Simulation summary

1. Fe<sub>2</sub>CoPt<sub>2</sub>Ni in P4mm, No. 99: PBEsol+DMFT long-time d-shell moment in the paramagnet (maximum over sites) 2.629 Bohr magnetons, max. instantaneous d moment 2.849 Bohr magnetons
2. naquite (FeSi): PBEsol+DMFT long-time d-shell moment in the paramagnet (maximum over sites) 0.296 Bohr magnetons, max. instantaneous d moment 1.622 Bohr magnetons
3. FeCoPt<sub>4</sub>Ni<sub>2</sub> in I4/mmm, No. 139: PBEsol+DMFT long-time d-shell moment in the paramagnet (maximum over sites) 2.706 Bohr magnetons, max. instantaneous d moment 2.912 Bohr magnetons
4. CoCr<sub>2</sub>Te<sub>4</sub>(001) surface in C2/m, No. 12, slab thickness = 11.6 Å: PBEsol+DMFT long-time d-shell moment in the paramagnet (maximum over sites) 4.010 Bohr magnetons, max. instantaneous d moment 4.144 Bohr magnetons
5. Fe<sub>3</sub>Ir in Fm-3m, No. 225: PBEsol+DMFT long-time d-shell moment in the paramagnet (maximum over sites) 2.431 Bohr magnetons, max. instantaneous d moment 2.704 Bohr magnetons
6. Ni<sub>2</sub>AuCd in P4/mmm, No. 123, [100] axis strained uniaxially by -1%: PBEsol+DMFT long-time d-shell moment in the paramagnet (maximum over sites) 0.234 Bohr magnetons, max. instantaneous d moment 0.964 Bohr magnetons, mass enhancement factor 1.966
7. Mo2InC in P63/mmc: PBEsol+DMFT long-time d-shell moment in the paramagnet (maximum over sites) 0.122 Bohr magnetons, max. instantaneous d moment 1.750 Bohr magnetons, mass enhancement factor 1.103
8. MoSi2-type Ti<sub>2</sub>Zn in I4/mmm, No. 139: PBEsol+DMFT long-time d-shell moment in the paramagnet (maximum over sites) 0.136 Bohr magnetons, max. instantaneous d moment 1.697 Bohr magnetons, mass enhancement factor 1.187
9. V<sub>2</sub>Co<sub>3</sub> in I4/mmm, No. 139, at 8 gigapascals: PBEsol+DMFT long-time d-shell moment in the paramagnet (maximum over sites) 0.432 Bohr magnetons, max. instantaneous d moment 1.870 Bohr magnetons, mass enhancement factor 1.612
10. FeV2TeS5 in Cm, on the lattice of FeNb2TeS5: PBEsol+DMFT long-time d-shell moment in the paramagnet (maximum over sites) 2.194 Bohr magnetons, max. instantaneous d moment 2.476 Bohr magnetons
11. Hf<sub>2</sub>MnCo<sub>3</sub> in P6<sub>3</sub>/mmc, No. 194: PBEsol+DMFT (remark: not the ground state) long-time d-shell moment in the paramagnet (maximum over sites) 1.782 Bohr magnetons, max. instantaneous d moment 2.613 Bohr magnetons, mass enhancement factor 2.552
12. CrMn<sub>2</sub>Ni in Fm-3m, No. 225, (001) biaxial strain, ε<sub>∥</sub> = +3.6%, ε<sub>⊥</sub> = 0: PBEsol+DMFT long-time d-shell moment in the paramagnet (maximum over sites) 2.432 Bohr magnetons, max. instantaneous d moment 2.992 Bohr magnetons
13. PdNi<sub>2</sub>RhO<sub>6</sub> in R3, No. 146: PBEsol+DMFT long-time d-shell moment in the paramagnet (maximum over sites) 1.767 Bohr magnetons, max. instantaneous d moment 1.846 Bohr magnetons
14. NbFeCoSi in F-43m, No. 216: PBEsol+DMFT long-time d-shell moment in the paramagnet (maximum over sites) 0.723 Bohr magnetons, max. instantaneous d moment 1.799 Bohr magnetons, mass enhancement factor 2.376
15. Ir<sub>2</sub>CoNi in C2/m, No. 12, [100] axis strained uniaxially by +1.5%: PBEsol+DMFT long-time d-shell moment in the paramagnet (maximum over sites) 0.844 Bohr magnetons, max. instantaneous d moment 1.649 Bohr magnetons, mass enhancement factor 1.769
16. SrPd<sub>4</sub>O<sub>8</sub> in R-3m, No. 166: PBEsol+DMFT long-time d-shell moment in the paramagnet (maximum over sites) 1.516 Bohr magnetons, max. instantaneous d moment 1.639 Bohr magnetons
17. CoPd2Zn in P4mm, +1.5% biaxial strain in the (001) plane: PBEsol+DMFT long-time d-shell moment in the paramagnet (maximum over sites) 1.537 Bohr magnetons, max. instantaneous d moment 1.799 Bohr magnetons
18. TiMnSe<sub>4</sub> in C2/m, No. 12, isolated sheet, layer count 2: PBEsol+DMFT long-time d-shell moment in the paramagnet (maximum over sites) 3.112 Bohr magnetons, max. instantaneous d moment 3.352 Bohr magnetons
19. Fe5Al3 in Cmmm, +1.5% uniaxial strain along [001], other dimensions held: PBEsol+DMFT long-time d-shell moment in the paramagnet (maximum over sites) 2.095 Bohr magnetons, max. instantaneous d moment 2.462 Bohr magnetons
20. Co<sub>2</sub>Pt<sub>7</sub> in P-31m, No. 162: PBEsol+DMFT long-time d-shell moment in the paramagnet (maximum over sites) 1.607 Bohr magnetons, max. instantaneous d moment 1.899 Bohr magnetons
21. V<sub>2</sub>Cr<sub>2</sub>GaSnC<sub>2</sub> in P-3m1, No. 164, periodic 2/2 multilayer: PBEsol+DMFT long-time d-shell moment in the paramagnet (maximum over sites) 0.604 Bohr magnetons, max. instantaneous d moment 2.015 Bohr magnetons, mass enhancement factor 1.383
22. RuFeCoGa in F-43m, No. 216, aluminum-for-cobalt substitution (Al<sub>Co</sub>), sublattice concentration 1/8: PBEsol+DMFT long-time d-shell moment in the paramagnet (maximum over sites) 2.662 Bohr magnetons, max. instantaneous d moment 2.857 Bohr magnetons
23. Ni<sub>7</sub>Zn<sub>3</sub> in C2/m, No. 12: PBEsol+DMFT long-time d-shell moment in the paramagnet (maximum over sites) 0.234 Bohr magnetons, max. instantaneous d moment 0.994 Bohr magnetons, mass enhancement factor 1.867
24. TaMnO2F4 in P4/mmm, 1 + 1 superlattice: PBEsol+DMFT long-time d-shell moment in the paramagnet (maximum over sites) 3.920 Bohr magnetons, max. instantaneous d moment 3.992 Bohr magnetons
25. ScFeCo2Sb2 in Pmn21: PBEsol+DMFT long-time d-shell moment in the paramagnet (maximum over sites) 2.472 Bohr magnetons, max. instantaneous d moment 2.712 Bohr magnetons
26. HfCrRuAl in F-43m, No. 216, biaxial ε<sub>∥</sub> = +0.8%, (111) plane: PBEsol+DMFT long-time d-shell moment in the paramagnet (maximum over sites) 3.108 Bohr magnetons, max. instantaneous d moment 3.398 Bohr magnetons
27. BaNiSn3 in I4mm: PBEsol+DMFT long-time d-shell moment in the paramagnet (maximum over sites) 0.041 Bohr magnetons, max. instantaneous d moment 0.942 Bohr magnetons, mass enhancement factor 1.097
28. FeB2 in P63/mmc, (10-10) surface, 9.6 Å film: PBEsol+DMFT long-time d-shell moment in the paramagnet (maximum over sites) 0.741 Bohr magnetons, max. instantaneous d moment 1.821 Bohr magnetons, mass enhancement factor 1.675